Cr on Al's site in wurtzite AlN (P63mc) was studied in r2SCAN with HSE06 band edges, where its no. of unpaired e⁻ (charge +3) equals 0.00, its no. of unpaired e⁻ (charge +2) equals 1, its no. of unpaired e⁻ (charge +1) equals 2, its no. of unpaired e⁻ (charge 0) equals 3, its no. of unpaired e⁻ (charge -1) equals 4 and its no. of unpaired e⁻ (charge -2) equals 5. Within r2SCAN with HSE06 band edges, the Mg vacancy in chalcopyrite magnesium silicon phosphide is found to have a no. of unpaired e⁻ (charge +4) of 0.00, a no. of unpaired e⁻ (charge +3) of 1, a no. of unpaired e⁻ (charge +2) of 0.00, a no. of unpaired e⁻ (charge 0) of 0.00, a no. of unpaired e⁻ (charge -1) of 1 and a no. of unpaired e⁻ (charge -2) of 0.00. Li on Sr's site in Ruddlesden-Popper Sr2TiO4 (I4/mmm) was studied in r2SCAN with HSE06 band edges, where its no. of unpaired e⁻ (charge +1) equals 0.00, its no. of unpaired e⁻ (charge 0) equals 1 and its no. of unpaired e⁻ (charge -1) equals 0.00. Within r2SCAN with HSE06 band edges, a Se-on-Zn antisite defect in zinc selenide (ZnSe) is found to have a no. of unpaired e⁻ (charge +2) of 0.00, a no. of unpaired e⁻ (charge +1) of 1, a no. of unpaired e⁻ (charge 0) of 0.00, a no. of unpaired e⁻ (charge -1) of 1 and a no. of unpaired e⁻ (charge -2) of 0.00. The vanadium vacancy in alpha-magnesium pyrovanadate (reduced coordinates (0.36, 0.74, 0.03), position 4e) was studied in r2SCAN with HSE06 band edges (remark: further charges may be stable), where its no. of unpaired e⁻ (charge +2) equals 1, its no. of unpaired e⁻ (charge +1) equals 0.00, its no. of unpaired e⁻ (charge 0) equals 1, its no. of unpaired e⁻ (charge -1) equals 0.00, its no. of unpaired e⁻ (charge -3) equals 0.00 and its no. of unpaired e⁻ (charge -5) equals 0.00. Within r2SCAN with HSE06 band edges, a substitutional K impurity at the Ba site in BaGeTeO$_6$ (P312) is found to have a no. of unpaired e⁻ (charge +1) of 0.00, a no. of unpaired e⁻ (charge 0) of 1 and a no. of unpaired e⁻ (charge -1) of 0.00. Within r2SCAN with HSE06 band edges, Mg vacancy in MgSn2O5 (Cmcm) is found to have a no. of unpaired e⁻ (charge +3) of 1, a no. of unpaired e⁻ (charge +2) of 0.00, a no. of unpaired e⁻ (charge +1) of 1, a no. of unpaired e⁻ (charge 0) of 0.00, a no. of unpaired e⁻ (charge -1) of 1 and a no. of unpaired e⁻ (charge -2) of 0.00. Within r2SCAN with HSE06 band edges, a substitutional As impurity at the S site in enargite-type copper thiophosphate (4b position, fractional coordinates 0.24, 0.67, 0.62) is found to have a no. of unpaired e⁻ (charge 0) of 1 and a no. of unpaired e⁻ (charge -1) of 0.00. A substitutional C impurity at the N site in Ca$_4$TiN$_4$ (P$\bar{1}$) (2i site at (0.12, 0.17, 0.57)) was studied in r2SCAN with HSE06 band edges, where its no. of unpaired e⁻ (charge +1) equals 2, its no. of unpaired e⁻ (charge 0) equals 1 and its no. of unpaired e⁻ (charge -1) equals 0.00. Within r2SCAN+rVV10 with HSE06 band edges, a substitutional Si impurity at the Al site in Ba$_3$Al$_3$As$_5$ (R$\bar{3}$c) (Wyckoff site 36f, x = 0.03, y = 0.48, z = 0.05) is found to have a no. of unpaired e⁻ (charge +1) of 0.00, a no. of unpaired e⁻ (charge 0) of 1 and a no. of unpaired e⁻ (charge -1) of 0.00. A substitutional Mo impurity at the Nb site in Nb$_2$O$_2$(Se$_2$O$_5$)(SeO$_3$)$_2$ (Pc) (position 2a, x/a = 0, y/b = 0.0, z/c = 0) was studied in r2SCAN with HSE06 band edges, where its no. of unpaired e⁻ (charge +1) equals 0.00, its no. of unpaired e⁻ (charge 0) equals 1, its no. of unpaired e⁻ (charge -1) equals 2 and its no. of unpaired e⁻ (charge -2) equals 3. A substitutional N impurity at the O site in InGa$_7$O$_{12}$ (P$\bar{1}$) (2i site at (0.46, 0.19, 0.97)) was studied in r2SCAN with HSE06 band edges, where its no. of unpaired e⁻ (charge +1) equals 2, its no. of unpaired e⁻ (charge 0) equals 1 and its no. of unpaired e⁻ (charge -1) equals 0.00. A substitutional As impurity at the Se site in RuMo$_2$Se$_4$ (P$\bar{1}$) (2i site at (0.12, 0.28, 0.88)) was studied in r2SCAN with HSE06 band edges, where its no. of unpaired e⁻ (charge 0) equals 1 and its no. of unpaired e⁻ (charge -1) equals 0.00. A substitutional C impurity at the O site in Ba$_3$(VO)$_2$(PO$_4$)$_4$ (P$\bar{1}$) (2i site at (0.05, 0.48, 0.13)) was studied in r2SCAN with HSE06 band edges (remark: further charges may be stable), where its no. of unpaired e⁻ (charge +3) equals 1, its no. of unpaired e⁻ (charge +2) equals 0.00 and its no. of unpaired e⁻ (charge +1) equals 1. A substitutional N impurity at the S site in calcium thiogallate (CaGa$_2$S$_4$) (Fddd) (32h site at (0.0, 0.34, 0.5)) was studied in r2SCAN with HSE06 band edges, where its no. of unpaired e⁻ (charge 0) equals 1 and its no. of unpaired e⁻ (charge -1) equals 0.00. Within r2SCAN+rVV10 with HSE06 band edges, a Mg interstitial in SrMg$_2$As$_2$ (P$\bar{3}$m1) (remark: further charges may be stable) is found to have a no. of unpaired e⁻ (charge +2) of 0.00, a no. of unpaired e⁻ (charge +1) of 1 and a no. of unpaired e⁻ (charge 0) of 0.00. Within r2SCAN+rVV10 with HSE06 band edges, a substitutional Ti impurity at the Al site in DyAl$_3$Cl$_{12}$ (P3$_1$12) (Wyckoff site 6c, atomic coordinates 0.03, 0.44, 0.27) is found to have a no. of unpaired e⁻ (charge +1) of 0.00 and a no. of unpaired e⁻ (charge 0) of 1. Within r2SCAN with HSE06 band edges, a substitutional Al impurity at the Si site in Ba$_3$Si$_2$B$_6$O$_{16}$ (P$\bar{1}$) (remark: further charges may be stable) is found to have a no. of unpaired e⁻ (charge 0) of 1 and a no. of unpaired e⁻ (charge -1) of 0.00. Within r2SCAN with HSE06 band edges, a substitutional C impurity at the O site in alpha-niobium dioxide (Wyckoff site 16f, x = 0.01, y = 0.37, z = 0.99) (remark: further charges may be stable; The perfect crystal gains by a distortion that a defect or a carrier set off in another calculation, so it is probably unstable at 0 K, and these numbers are for the undistorted form) is found to have a no. of unpaired e⁻ (charge 0) of 0.00, a no. of unpaired e⁻ (charge -1) of 1 and a no. of unpaired e⁻ (charge -2) of 0.00. Within r2SCAN with HSE06 band edges, a N interstitial in InGa$_3$N$_4$ (Cm) is found to have a no. of unpaired e⁻ (charge +2) of 1, a no. of unpaired e⁻ (charge +1) of 2 and a no. of unpaired e⁻ (charge 0) of 1. A substitutional Cr impurity at the Al site in Al$_8$SbAs$_7$ (F$\bar{4}$3m) (reduced coordinates (0.13, 0.13, 0.13), position 16e) was studied in r2SCAN with HSE06 band edges, where its no. of unpaired e⁻ (charge +1) equals 2, its no. of unpaired e⁻ (charge 0) equals 3 and its no. of unpaired e⁻ (charge -1) equals 4. Within r2SCAN with HSE06 band edges, Mg on Al's site in Cu2Al2SeS3 (C2) is found to have a no. of unpaired e⁻ (charge 0) of 1 and a no. of unpaired e⁻ (charge -1) of 0.00. Within r2SCAN with HSE06 band edges, the As vacancy in Ti$_2$RhIrAs$_2$ (Pm) (1b position, fractional coordinates 0.12, 0.5, 0.88) (remark: further charges may be stable) is found to have a no. of unpaired e⁻ (charge +1) of 0.00, a no. of unpaired e⁻ (charge 0) of 1, a no. of unpaired e⁻ (charge -2) of 3 and a no. of unpaired e⁻ (charge -3) of 2. A substitutional Ge impurity at the Ti site in PZT 50/50 (Pb$_2$ZrTiO$_6$) (R3m) was studied in r2SCAN with HSE06 band edges (remark: further charges may be stable), where its no. of unpaired e⁻ (charge +1) equals 1 and its no. of unpaired e⁻ (charge 0) equals 0.00.